{"formula": "CrNiP", "sg": "Pnma", "xc": "DFT (r2SCAN)", "C44 [GPa]": 112, "C55 [GPa]": 97.8, "C66 [GPa]": 105}
{"formula": "V3Ga2C", "sg": "P4_132", "xc": "DFT (r2SCAN)", "C11 [GPa]": 357, "C12 [GPa]": 130, "C44 [GPa]": 133}
{"formula": "Zr6As2O", "sg": "C2/m", "xc": "DFT (r2SCAN)", "C11 [GPa]": 199, "C12 [GPa]": 107, "C13 [GPa]": 97.4, "C22 [GPa]": 211, "C23 [GPa]": 116, "C33 [GPa]": 222}
{"formula": "Ca2Sn2AsP", "sg": "P4mm", "xc": "r2SCAN+rVV10", "C11 [GPa]": 86.8, "C12 [GPa]": 55.3, "C13 [GPa]": 16.2, "C33 [GPa]": 112, "C44 [GPa]": 24.6, "C66 [GPa]": 50.8}